Compound; Space group; Method; Remark; Result
Gd2MgSn2; #127; r²SCAN; -; "volume of the conventional unit cell 270.5 Å³; number of formula units Z 2"
Ba2TaAs3; #64; r²SCAN+rVV10; -; unit cell volume (Z = 8) 1547 Å³
ScInN2; #123; LDA; -; "conventional cell volume 46.60 Å³; number of formula units Z 1; volume per atom 11.65 Å³"
BaRh2Sn3; #63; r²SCAN; -; "unit cell volume 564.2 Å³; number of atoms in the cell 24"
ordered Cd0.6Hg0.4S; #44; Stillinger-Weber (force field); -; unit-cell volume (20 atoms) 499.1 Å³
Cs2CaO2; #164; PET-OMat-S+D3(BJ) (machine-learned potential); -; "unit cell volume 117.7 Å³; number of formula units Z 1"
wurtzite GaP; P63mc; MS-B86bl; -; volume of the conventional unit cell (Z = 2) 82.78 Å³
K2Na2SiO4; C2/m; SevenNet-l3i5+D3(BJ) (machine-learned potential); -; "unit cell volume 238.4 Å³; number of formula units Z 2; volume per atom 13.24 Å³"
AgCu5S4; #8; r²SCAN; -; "unit cell volume 324.2 Å³; number of formula units Z 2"
K2Si4O9; #176; r²SCAN; -; "cell volume 361.2 Å³; number of formula units Z 2; volume per atom 12.04 Å³"
Cr2PtB2; #71; PBEsol; "not the ground state; doubtful"; "unit cell volume 99.34 Å³; number of formula units Z 2"
ScGaO3; #12; MACE-MPA-0+D3(BJ) (machine-learned potential); -; "unit cell volume 238.1 Å³; number of formula units Z 4; volume per atom 11.90 Å³"
Mg7In; #225; PET-OMAD-S (machine-learned potential); -; unit cell volume (32 atoms) 716.7 Å³
KYSeS; #160; r²SCAN+rVV10; -; "cell volume (hexagonal axes) 323.8 Å³; number of atoms in the cell 12"
CsKHfF6; #149; r²SCAN+D3(BJ); -; "volume of the unit cell 202.4 Å³; number of atoms in the cell 9"
Hf7SiO16; P1; SCAN; -; "volume of the unit cell 531.8 Å³; number of atoms in the cell 48"